Simulation summary

Calculations on tetragonal CaIr2Ge2 (I4/mmm) with r²SCAN yield a K_0 of 131 GPa.
Calculations on NaAs3 (R-3m) with LDA yield a volume of 31 A^3/atom.
Calculations on monoclinic LiLuW2O8 (P2/c) with r2SCANh yield a calculated E_g (direct) of 5.05 eV, a calculated E_g (with SOC) of 4.90 eV, a D_calc of 7.93 g/cc and an energy relative to the most stable decomposition products of -24 meV/atom.
With r²SCAN, we obtain for Cd3In2Te6 (R3) a volume of 36 A^3/atom.
With GGA-PBE, we obtain for tetragonal NiIr5Cu4 (P4/n) a ΔE_f of 0.1 eV/atom.
With GGA-PBE, we obtain for the (11-20) rhombohedral Na3Ag2Cl5 surface (R-3m) (8.1 Å film) an E_vac − E_CBM of 3.0 eV.
With GGA-PBEsol, we obtain for hexagonal CoNi3 (P6_3/mmc) a calculated energy band gap of 0.0 eV.
With GGA-PBE, we obtain for triclinic sodium orthostannate (P-1) a net spin moment of 0.0 μB per atom.